DFT results

Formula & Symmetry & Functional & Real part of the dielectric function at 633 nm & Imaginary part of the dielectric function at 633 nm \\
\hline
tetragonal NbNi$_{12}$Sn$_{3}$ & P4/mmm & r2SCAN & -9.7 & 23 \\